With r2SCAN, we obtain for Ti$_3$IrC [Imma, orthorhombic] a volume of the conventional unit cell (20 atoms) of 281.4 Å³.
With PET-MAD-S 1.6 (machine-learned potential), we obtain for TaNbP2 [Imm2] a volume of the conventional unit cell of 127.0 Å³ and a number of formula units Z of 2.
Calculations on TiTaMo$_2$ [Pmmm, orthorhombic] with PBE yield a volume of the conventional unit cell (Z = 1) of 65.87 Å³.
Calculations on Ta3NbRu4 [I4/mmm] with MACE-MPA-0 (machine-learned potential) yield a volume of the conventional unit cell of 256.7 Å³ and a number of formula units Z of 2.